DFT results

- CaAlAs [I4/mmm]: PET-OMAD-S (machine-learned potential) unit cell volume 249.5 Å³, number of atoms in the cell 12
- NaCu3TiSe4 (sodium copper titanium selenide) [No. 215]: r2SCAN volume of the conventional unit cell 202.2 Å³, number of atoms in the cell 9